compound & symmetry & method & result \\
\hline
tetragonal Ge1 Pt2 Si1 Y1 & P4/nmm & r2SCAN & R at λ = 450 nm 39 %; R at λ = 550 nm 41 %; R at λ = 633 nm 46 %; R at λ = 650 nm 48 % \\
rhombohedral La1 Mg6 Y1 & R-3m & r2SCAN & spin polarization of the current (negative for minority spin) 0.00 %; smallest unscreened plasma frequency for any polarisation direction 3.86 eV; free-carrier plasma frequency along the direction where it is highest 4.05 eV; resistivity–MFP product 18.8 10⁻¹⁶ Ω m²; best-axis ρλ product 17.6 10⁻¹⁶ Ω m²; resistivity scaling figure of merit ρ0 × λ (worst axis) 19.4 10⁻¹⁶ Ω m² \\